formula & space group & method & remark & result \\
\hline
MnAuCaSi$_2$ & I$\bar{4}$m2, no. 119 & DFT (r2SCAN) & another spin order may be lower & total spin moment 3.98 μB per formula unit \\
Nd2Cu3Ga5 & P-4m2 & DFT (r2SCAN) & 4f moments left out & net magnetic moment per formula unit 0.00 μB \\
BiFe2SbO6 & Cm & vdW-DF & other calculations of this phase find no net moment & magnetic moment 9.88 μB per formula unit \\
Au$_2$RbCs & P$\bar{3}$m1, no. 164 & DFT (PBE) & - & total magnetic moment 0.00 μB per formula unit \\
Sn$_2$PdYb & Cmcm, no. 63 & DFT (r2SCAN) & - & total spin moment 0.00 μB per formula unit \\
NiCdF$_4$ & Cmmm, no. 65 & DFT (r2SCAN) & other calculations of this phase find no net moment & total spin moment 2.00 μB per formula unit \\
Tc$_2$W$_2$Pb$_3$O$_{13}$ & Cm, no. 8 & r²SCAN+U & - & total spin moment 0.00 μB/formula unit \\
Cs2Pu3S6 & C2/m & r²SCAN+rVV10 & - & total magnetic moment 14.00 μB per formula unit \\
Pt$_2$CoFe$_3$ & P4/mmm, no. 123 & rVV10 & - & net moment 10.62 μB/formula unit \\
BaPbMgF6 & I4mm & hybrid DFT (HSE06) & - & net moment 0.00 μB/formula unit \\
monoclinic HfO2 & P21/c & PBE0 & - & net moment per formula unit 0.00 μB \\
Ta$_8$TiZr$_7$C$_{16}$ & P$\bar{1}$, no. 2 & DFT (r2SCAN) & - & total magnetic moment 0.00 μB per formula unit \\
HgMnCl$_2$ & C2/m, no. 12 & DFT (PBEsol) & - & magnetic moment per formula unit 0.00 μB \\
MnCsN$_2$ & Cmce, no. 64 & DFT (r2SCAN) & - & net magnetic moment per formula unit 0.00 μB \\
Ga$_4$Te$_3$S & R3m, no. 160 & optB86b-vdW & - & net moment 0.00 μB per formula unit \\
BiV$_4$O$_{10}$ & C2/m, no. 12 & PBE+U & another spin order may be lower & total magnetic moment 3.0 μB per formula unit \\
Mg$_2$O & P$\bar{6}$m2, no. 187 & DFT (r2SCAN) & - & magnetic moment 0.00 μB per formula unit \\
trigonal VWS2Se2 & No. 164 & HLE17 & another spin order may be lower & total spin moment 1.04 μB/formula unit \\
Ca2MgZn4ON4 & P21/m & DFT (r2SCAN) & - & net magnetic moment 0.00 μB per formula unit \\
Mn3Ge & P63/mmc & DFT (PBEsol) & - & net magnetic moment per formula unit 4.35 μB \\
phosphorus sesquisulfide & R3m, no. 160 & r²SCAN+rVV10 & - & magnetic moment 0.00 μB per formula unit \\
Cd2SnS4 & I-42m & HSE06+D3 & - & total spin moment per formula unit 0.00 μB \\
IrInO & P4/nmm, no. 129 & DFT (r2SCAN) & the magnetic order is undecided & net moment 0.41 μB/formula unit \\
InBe$_2$AgTe$_4$ & I$\bar{4}$2m, no. 121 & hybrid DFT (HSE06) & - & magnetic moment 0.00 μB per formula unit \\